r²SCAN+U gives trigonal EuZn₂Sb₂ [P3̄m1, trigonal] an average spin moment per Eu atom including induced moments of 6.98 μ_B.
r²SCAN predicts that orthorhombic Ti₂Ni₃Si₄ [Cmce, orthorhombic] has a CIE 1976 lightness of 75, a CIE a* of 1, a color parameter b* of 1 and a chroma (C*_ab) of 2.
r²SCAN+rVV10 gives NaPuSn2Cl8 [P-1] a calculated energy band gap of 1.10 eV.
HSE06 predicts that rhombohedral LuBiO₃ [R3c, rhombohedral] has a calculated direct gap E_g^dir of 4.41 eV and a bandgap calculated with spin–orbit coupling (SOC) of 3.74 eV.